Computed values

[r²SCAN+SOC] Hf2NbC3 (C2/m, No. 12): unit cell volume = 144.2 Å³, number of formula units Z = 2
[r2SCAN meta-GGA] HgBeF4 (Cmcm, No. 63): unit cell volume = 315.1 Å³, number of atoms in the cell = 24
[PBE+D3(BJ)] CuSn3O4 (Pmm2): unit cell volume = 137.2 Å³, number of atoms in the cell = 8
[HSE06 hybrid DFT] zinc sulphide (R3m, No. 160): unit cell volume (hexagonal axes, 24 atoms) = 479.3 Å³, volume per atom = 19.97 Å³
[r²SCAN+rVV10] HfSnTe3 (Pnma, No. 62): unit cell volume (Z = 4) = 656.2 Å³
[DFT-LDA] BiNbC2 (P63mc): unit cell volume (Z = 2) = 146.9 Å³
[r²SCAN+rVV10] Hf5Te4 (I4/m, No. 87): unit cell volume = 429.1 Å³, number of atoms in the cell = 18, volume per atom = 23.84 Å³
[HSE06 hybrid DFT] CsCuCd2Se3 (P4_2/mmc, No. 131): unit cell volume = 406.4 Å³, number of atoms in the cell = 14